A Si substitutional on B (SiB) in Sr3SbBO3 in P6_3/mmc (in the growth regime where the defect forms most readily) was studied in r2SCAN with HSE06 band edges, where its formation energy (charge +1, Fermi level at VBM) equals 0.50 eV, its formation energy (charge 0, Fermi level at VBM) equals 1.42 eV and its formation energy (charge -1, Fermi level at VBM) equals 3.08 eV. A F substitutional on O (FO) in YScO2(O2) in Cm (Wyckoff 2a, (x, y, z) = (0.59, 0, 0.76), μi fixed by the compound's decomposition products) was studied in r2SCAN with HSE06 band edges, where its formation energy (charge +1, Fermi level at VBM) equals -0.46 eV, its formation energy (charge 0, Fermi level at VBM) equals 1.37 eV and its formation energy (charge -1, Fermi level at VBM) equals 3.35 eV. A H vacancy (VH) in C3H3InO6 in P6_3 (Wyckoff 6c, x = 0.2, y = 0.7, z = 0.79, at equilibrium with the competing phases the host would decompose into) was studied in r2SCAN+rVV10 with HSE06 band edges, where its formation energy (charge +1, Fermi level at VBM) equals -2.37 eV and its formation energy (charge -1, Fermi level at VBM) equals 5.33 eV. Interstitial Se in Cd4SeS3 in R3m (in the growth that favours it most) was studied in r2SCAN+rVV10 with HSE06 band edges (remark: further charges may be stable), where its formation energy (charge +2, Fermi level at VBM) equals 1.32 eV, its formation energy (charge 0, Fermi level at VBM) equals 1.71 eV and its formation energy (charge -1, Fermi level at VBM) equals 4.36 eV. Within r2SCAN with HSE06 band edges, a K substitutional on Ba (KBa) in Ba3Y2O6 in I4/mmm (at (0, 0, 0.18), Wyckoff 4e, for the growth condition that minimizes the defect's E_f) is found to have a formation energy (charge 0, Fermi level at VBM) of 1.05 eV and a formation energy (charge -1, Fermi level at VBM) of 1.68 eV. A C substitutional on P (CP) in CdInPSe in R3m (in the growth regime where the defect forms most readily) was studied in r2SCAN+rVV10 with HSE06 band edges, where its formation energy (charge 0, Fermi level at VBM) equals 3.45 eV and its formation energy (charge -1, Fermi level at VBM) equals 3.50 eV. Within r2SCAN+rVV10 with HSE06 band edges, a Mg substitutional on Al (MgAl) in Sr2AlGeP in P2_1/m (in the growth regime where the defect forms most readily) is found to have a formation energy (charge 0, Fermi level at VBM) of 1.10 eV and a formation energy (charge -1, Fermi level at VBM) of 1.11 eV. A Zr substitutional on Lu (ZrLu) in Lu2WO6 in P2_12_12_1 (4a site (0.01, 0.1, 0.47), most favorable growth conditions for the defect) was studied in r2SCAN with HSE06 band edges (remark: further charges may be stable), where its formation energy (charge +1, Fermi level at VBM) equals -3.37 eV and its formation energy (charge 0, Fermi level at VBM) equals 0.51 eV.